Simulation summary

r²SCAN+rVV10 run on Sr (111)/Li2O (110) (remark: this method failed a lab check: a work of adhesion's change between two substrates) finished: interfacial cleavage energy = 0.67 J/m2, work of adhesion (capped at twice the metal surface energy) = 0.67 J/m2
r²SCAN+rVV10 run on Fm-3m KI(110) on R-3m KNdTe2(10-14) finished: work of separation (WoS) = 0.286 J/m2, shortest distance across the interface = 3.36 angstrom, interface dipole = -0.418 eV
r²SCAN+rVV10 run on Ag2SiS3 (10-1) [P2_1/c] grown on BN (0001) [P6_3/mmc] finished: work of separation (WoS) = 0.21 J/m2, shortest distance across the interface = 2.95 angstrom, interface dipole = 0.41 eV
r²SCAN+rVV10 run on Ta (100) [Im-3m] grown on SrTe (100) [Fm-3m] (remark: this method failed a lab check: work of separation) finished: work of separation (WoS) = 1.19 J/m2
r²SCAN+rVV10 run on HfO2 (001) [Pbca] grown on Bi2MgO6 (100) [P4_2/mnm] finished: work of separation (WoS) = 2.01 J/m2, shortest distance across the interface = 2.01 angstrom, interface dipole = 0.150 eV
r²SCAN+rVV10 run on ZrH2 (112) [I4/mmm] grown on BaO2 (001) [I4/mmm] (remark: this method failed a lab check: work of separation) finished: work of separation (WoS) = 3.11 J/m2
r²SCAN+rVV10 run on GaSe (0001) [P-6m2] grown on Na2Se (111) [Fm-3m] finished: work of separation (WoS) = 0.216 J/m2, shortest distance across the interface = 3.09 angstrom, interface dipole = 0.159 eV
r²SCAN+rVV10 run on Ir4Si5 (001) [P2_1/m] grown on HoAs (100) [Fm-3m] finished: work of separation (WoS) = 1.61 J/m2, shortest distance across the interface = 2.34 angstrom, work function difference (Ir4Si5 minus HoAs) = 0.83 eV
r²SCAN+rVV10 run on Co2B (101) [I4/mcm] grown on Zr5Te4 (110) [I4/m] finished: work of separation (WoS) = 2.20 J/m2, shortest distance across the interface = 2.48 angstrom, work function difference (Co2B minus Zr5Te4) = 1.12 eV
r²SCAN+rVV10 run on NbSb2 (20-1) [C2/m] grown on Ta2O5 (100) [C2/c] (remark: this method failed a lab check: work of separation) finished: work of separation (WoS) = 0.51 J/m2
r²SCAN+rVV10 run on I4/mmm Ba2SnO4(001) on Pnma LaYO3(100) finished: work of separation (WoS) = 0.680 J/m2, shortest distance across the interface = 2.61 angstrom, interface dipole = -1.37 eV